DFT results

Formula & Space group & Method & Result \\
\hline
InGa4N3As2 & R3m & HSE06 hybrid DFT & unit cell volume (hexagonal axes) 492.7 Å³; number of atoms in the cell 30 \\
tetragonal LaRhSi$_3$ & I4mm & GGA-PBE & cell volume (10 atoms) 181.3 Å³; volume per atom 18.13 Å³ \\
rhombohedral BaHfGeCl & R3m & PET-MAD-S 1.6 (machine-learned potential) & cell volume (hexagonal axes, 12 atoms) 320.2 Å³ \\
rhombohedral RbKCl$_2$ & R$\bar{3}$m & PET-OMat-S+D3(BJ) (machine-learned potential) & cell volume V (hexagonal axes) 398.0 Å³; number of atoms in the cell 12 \\
triclinic RaSb$_2$Cl$_{12}$ & P1 & r2SCAN+rVV10 & volume of the unit cell 425.1 Å³; number of atoms in the cell 15; volume per atom 28.34 Å³ \\
thortveitite (Sc$_2$Si$_2$O$_7$) & - & SCAN+rVV10 & conventional cell volume 252.0 Å³; number of formula units Z 2; volume per atom 11.45 Å³ \\
tetragonal Na$_8$Sr & I4/mmm & r2SCAN meta-GGA & volume of the conventional unit cell (Z = 2) 722.7 Å³ \\
cubic Mn$_7$O$_{12}$ & Im$\bar{3}$ & r2SCAN+U & cell volume V (Z = 2) 380.8 Å³ \\
cubic Mg$_2$La & Fd$\bar{3}$m & GGA-PBE & unit-cell volume 674.4 Å³; number of formula units Z 8 \\
A15 V3Ga & Pm-3n & MACE-MPA-0 (machine-learned potential) & cell volume V (8 atoms) 109.3 Å³ \\
trigonal HfSnSe$_4$ & P$\bar{3}$m1 & DFT-LDA & volume of the unit cell 145.8 Å³; number of formula units Z 1; volume per atom 24.30 Å³ \\
hexagonal GdCuIn & P$\bar{6}$2m & GGA-PBEsol & volume of the unit cell 186.1 Å³; number of formula units Z 3; volume per atom 20.68 Å³ \\
monoclinic Ca$_4$RhPd & C2/c & r2SCAN meta-GGA & cell volume (Z = 4) 659.0 Å³ \\
tetragonal Ca$_2$Ag$_2$SiO$_5$ & P4/nbm & r2SCAN meta-GGA & unit cell volume (Z = 2) 282.2 Å³ \\
monoclinic Na$_3$TaF$_8$ & C2/c & PET-OMat-S+D3(BJ) (machine-learned potential) & unit-cell volume 598.9 Å³; number of formula units Z 4 \\
cubic Co$_5$O$_8$ & F$\bar{4}$3m & r2SCAN meta-GGA & conventional cell volume (Z = 4) 503.4 Å³ \\